* NiPt [Pm-3m, cubic]: EAM (force field) unit-cell volume 24.63 Å³, number of atoms in the cell 2, volume per atom 12.32 Å³